Calculations on NaMnBi [P4/nmm] with r2SCAN+rVV10 yield a volume of the unit cell (6 atoms) of 154.1 Å³.
Calculations on cubic Cr3B7O13Br with r2SCAN meta-GGA yield a volume of the unit cell (192 atoms) of 1784 Å³.
Calculations on La4Pt2Pd2AsP3 [Imm2] with MACE-MPA-0 (machine-learned potential) yield a volume of the unit cell of 521.8 Å³ and a number of formula units Z of 2.
Calculations on NaLiTmTl5 [P4/mmm] with r2SCAN meta-GGA yield a volume of the unit cell (Z = 1) of 209.0 Å³.
With r2SCAN meta-GGA, we obtain for AuAs2 [Pnnm] a volume of the unit cell of 126.2 Å³ and a number of atoms in the cell of 6.
Calculations on PtPd3Ni4 [I4/mmm] with SevenNet-l3i5 (machine-learned potential) yield a volume of the unit cell of 214.0 Å³ and a number of atoms in the cell of 16.
With SCAN, we obtain for Ca3S2Se [P-6m2] a volume of the unit cell of 146.2 Å³ and a number of atoms in the cell of 6.
With vdW-DF3-opt2, we obtain for CsYCdSe3 [Cmcm] a volume of the unit cell (24 atoms) of 738.2 Å³.
With r2SCAN+rVV10, we obtain for Mg12Cd2SnTe16 [Imm2] a volume of the unit cell (Z = 2) of 2104 Å³ and a volume per atom of 33.94 Å³.
With N12-SX, we obtain for Cs2KAsF6 [Fm-3m] a volume of the unit cell of 795.8 Å³ and a number of atoms in the cell of 40.
With r2SCAN+D3(BJ), we obtain for Re3Se2Te4 [P3m1] a volume of the unit cell of 225.0 Å³, a number of atoms in the cell of 9 and a volume per atom of 25.00 Å³.
With GGA-PBEsol, we obtain for KAsSeO6 [P312] a volume of the unit cell (Z = 1) of 123.4 Å³.
With r2SCAN meta-GGA, we obtain for LuCrSeS [R3m] a volume of the unit cell (hexagonal axes, Z = 3) of 324.6 Å³.
Calculations on In3Al2As2Sb3 [Cm] with PET-OMAD-S (machine-learned potential) yield a volume of the unit cell of 591.8 Å³, a number of formula units Z of 2 and a volume per atom of 29.59 Å³.
With MACE-MPA-0 (machine-learned potential), we obtain for MoW2Mn6Pt3 [C2/m] a volume of the unit cell (Z = 2) of 334.4 Å³.
Calculations on MnP [Pnma] with SevenNet-l3i5 (machine-learned potential) yield a volume of the unit cell of 95.61 Å³ and a number of atoms in the cell of 8.
Calculations on CaOsCoC2 [I-4m2] with HSE06 hybrid DFT yield a volume of the unit cell of 130.2 Å³, a number of formula units Z of 2 and a volume per atom of 13.02 Å³.
Calculations on Cu3AlIn2O6 [C2/m] with MACE-MPA-0 (machine-learned potential) yield a volume of the unit cell of 309.8 Å³, a number of formula units Z of 2 and a volume per atom of 12.91 Å³.
Calculations on Sn3CuNi2 [R-3c] with WC yield a volume of the unit cell (hexagonal axes, 36 atoms) of 620.2 Å³.
Calculations on PtAl3 [P-3m1] with vdW-DF-cx yield a volume of the unit cell of 62.67 Å³, a number of formula units Z of 1 and a volume per atom of 15.67 Å³.
With HSE06 hybrid DFT, we obtain for CaIrAu [Imma] a volume of the unit cell of 232.3 Å³ and a number of atoms in the cell of 12.
Calculations on CuZnAlP2 [Pmmm] with GGA-PBE yield a volume of the unit cell (Z = 1) of 90.86 Å³.
With MACE-MPA-0 (machine-learned potential), we obtain for KGeSb [P63mc] a volume of the unit cell of 192.6 Å³, a number of formula units Z of 2 and a volume per atom of 32.10 Å³.
With DFT-LDA, we obtain for Zn2GeSiSb4 [I-4] a volume of the unit cell of 429.8 Å³ and a number of formula units Z of 2.